Calculated properties

According to r2SCAN+rVV10, Ba2NCl in R-3m has a modulus of rigidity of 21.2 GPa, a tensile modulus of 55.4 GPa, a Poisson's ratio of 0.30, a density ρ of 4.93 g cm⁻³, a bulk modulus of 47.0 GPa and a universal elastic anisotropy (AU) of 0.98.
According to r2SCAN+rVV10, MgMnF6 in R-3 has a modulus of rigidity of 41 GPa and a tensile modulus of 91 GPa.
At the r²SCAN level, hexagonal S1 Si2 Ti6 in #189 shows a modulus of rigidity of 78.7 GPa, a tensile modulus of 202 GPa, a Poisson's ratio of 0.28, a density ρ of 4.60 g cm⁻³, a bulk modulus of 154 GPa and a universal elastic anisotropy (AU) of 0.71.